Within r²SCAN, a CaHPO4(010) slab in P1 (remark: may be polar) is found to have a surface energy per unit area of 0.57 J/m2.
a LiCrGe2O6(001) slab in C2/c (film thickness 10.2 Å) was studied in LDA+U, where its highest spin moment of any atom equals 2.839 μ_B.